Calculated properties

Crystal & Symmetry & Theory & Result \\
\hline
La3NiC4 & C2/m & DFT-r2SCAN & ρλ figure of merit along the worst transport axis 22.7 ×10⁻¹⁶ Ω m² \\
VFeZn$_{2}$ & #139 & DFT-r2SCAN & ρλ figure of merit along the worst transport axis 20.5 ×10⁻¹⁶ Ω m²; transport spin polarisation 13 % \\